{"compound": "iron-tantalum-boron metallic glass (69 at.% Fe, 5 at.% Ta and 26 at.% B)", "method": "r²SCAN", "remark": "a learned potential made the glass", "harmonic heat capacity (500 K) [J/(g K)]": 0.460, "harmonic heat capacity (600 K) [J/(g K)]": 0.469}
{"compound": "IrAs3", "space_group": "Im-3", "method": "r2SCAN+rVV10", "theoretical band gap [eV]": 0.39}